Simulation summary

1. Ba2Rh2In [Immm]: DFT-r2SCAN field gradient Vzz (In) 17.3 ×10²¹ V/m², field gradient's asymmetry (In) 0.42, quadrupole coupling size (In) 324 MHz, highest NQR line (In) 53.2 MHz
2. MgCu5 [C2/m]: DFT-r2SCAN wavelength (dip in reflectance) 400 nm, reflectance (dip in reflectance) 43 %